1. AcAsO (Cmcm, no. 63): r2SCAN meta-GGA permittivity at 633 nm (ε1) 3.2, permittivity at 633 nm (ε2) 0.67
2. Sr$_{2}$Cu$_{3}$InGe$_{4}$ (P$\bar{4}$m2, no. 115): r2SCAN meta-GGA permittivity at 633 nm (ε1) 4.3, permittivity at 633 nm (ε2) 14
3. SrTa$_{2}$Ir$_{2}$ (I4/mmm, no. 139): r2SCAN meta-GGA permittivity at 633 nm (ε1) 5.6, permittivity at 633 nm (ε2) 15
4. Pd8GeSb2 (C2/m): r2SCAN meta-GGA permittivity at 633 nm (ε1) -5.4, permittivity at 633 nm (ε2) 17
5. YFe5B2 (Immm): r2SCAN meta-GGA permittivity at 633 nm (ε1) -0.59, permittivity at 633 nm (ε2) 23
6. Y2B3C (Pmm2): r2SCAN meta-GGA permittivity at 633 nm (ε1) 5.8, permittivity at 633 nm (ε2) 9.1
7. La$_{3}$Pd$_{4}$Al$_{2}$ (C2/m, no. 12): r2SCAN meta-GGA permittivity at 633 nm (ε1) -6.0, permittivity at 633 nm (ε2) 12
8. Sr$_{2}$Pt$_{4}$Ge$_{3}$As (P$\bar{4}$m2, no. 115): r2SCAN meta-GGA permittivity at 633 nm (ε1) -8.6, permittivity at 633 nm (ε2) 14
9. ordered Hf$_{0.5}$Zr$_{2.5}$Si$_{2}$ (P4/m, no. 83): r2SCAN meta-GGA permittivity at 633 nm (ε1) 3.7, permittivity at 633 nm (ε2) 19
10. Sr$_{2}$MgAu$_{4}$Si$_{3}$ (P$\bar{4}$m2, no. 115): r2SCAN meta-GGA permittivity at 633 nm (ε1) -1.1, permittivity at 633 nm (ε2) 14
11. CrTeS (P3m1, no. 156): r2SCAN+rVV10 permittivity at 633 nm (ε1) 3.9, permittivity at 633 nm (ε2) 11
12. Sc$_{3}$CuGa$_{5}$ (P$\bar{6}$2m, no. 189): r2SCAN meta-GGA permittivity at 633 nm (ε1) 3.4, permittivity at 633 nm (ε2) 23
13. PdTe$_{2}$Se$_{4}$ (Cmmm, no. 65): r2SCAN+rVV10 permittivity at 633 nm (ε1) -18, permittivity at 633 nm (ε2) 14
14. Hf$_{2}$AsSe$_{2}$ (R$\bar{3}$m, no. 166): r2SCAN+rVV10 permittivity at 633 nm (ε1) -0.41, permittivity at 633 nm (ε2) 6.8
15. Y2ScRhGa3Sn2 (Amm2): r2SCAN meta-GGA permittivity at 633 nm (ε1) 9.4, permittivity at 633 nm (ε2) 21
16. Ta$_{2}$MoMn (Fm$\bar{3}$m, no. 225): r2SCAN meta-GGA permittivity at 633 nm (ε1) 9.6, permittivity at 633 nm (ε2) 24
17. HfTi3Cu2 (P4mm): r2SCAN meta-GGA permittivity at 633 nm (ε1) 0.31, permittivity at 633 nm (ε2) 29
18. CoPtP (P4/nmm, no. 129): r2SCAN meta-GGA permittivity at 633 nm (ε1) 4.9, permittivity at 633 nm (ε2) 14
19. Ba$_{9}$Pb$_{3}$N$_{2}$ (P$\bar{3}$m1, no. 164): r2SCAN meta-GGA permittivity at 633 nm (ε1) 12, permittivity at 633 nm (ε2) 17
20. La2Au3Zn4Sn (P-4m2): r2SCAN meta-GGA permittivity at 633 nm (ε1) -6.9, permittivity at 633 nm (ε2) 17
21. Sc$_{2}$Pt$_{3}$Zn$_{2}$ (C2/m, no. 12): r2SCAN meta-GGA permittivity at 633 nm (ε1) -3.6, permittivity at 633 nm (ε2) 20
22. Mg$_{14}$ZrSn (Amm2, no. 38): r2SCAN meta-GGA permittivity at 633 nm (ε1) -23, permittivity at 633 nm (ε2) 20
23. Zr$_{2}$Nb$_{2}$Ru (I4/mmm, no. 139): r2SCAN meta-GGA permittivity at 633 nm (ε1) -0.79, permittivity at 633 nm (ε2) 26
24. Au$_{3}$Sn$_{2}$Sb$_{2}$ (C2/m, no. 12): r2SCAN+rVV10 permittivity at 633 nm (ε1) -14, permittivity at 633 nm (ε2) 27
25. W$_{2}$Mo$_{5}$ (C2/m, no. 12): r2SCAN meta-GGA permittivity at 633 nm (ε1) 4.2, permittivity at 633 nm (ε2) 30
26. ordered LiMg$_{0.5}$Hg$_{1.5}$ (P4/mmm, no. 123): r2SCAN meta-GGA permittivity at 633 nm (ε1) -22, permittivity at 633 nm (ε2) 16
27. RhIrGa$_{4}$ (I4$_{1}$/amd, no. 141): r2SCAN meta-GGA permittivity at 633 nm (ε1) -9.2, permittivity at 633 nm (ε2) 8.8
28. Ni$_{4}$Cu$_{5}$ (I4/mmm, no. 139): r2SCAN meta-GGA permittivity at 633 nm (ε1) -9.7, permittivity at 633 nm (ε2) 17
29. HfIr (P2$_{1}$/m, no. 11): r2SCAN meta-GGA permittivity at 633 nm (ε1) 1.4, permittivity at 633 nm (ε2) 20
30. Mg$_{3}$Au$_{12}$Ga (P4/mmm, no. 123): r2SCAN meta-GGA permittivity at 633 nm (ε1) -10, permittivity at 633 nm (ε2) 9.3
31. LaY2Sn7 (Cmmm): r2SCAN meta-GGA permittivity at 633 nm (ε1) -10, permittivity at 633 nm (ε2) 25
32. Ca2Mg3In (R-3m): r2SCAN meta-GGA permittivity at 633 nm (ε1) -14, permittivity at 633 nm (ε2) 10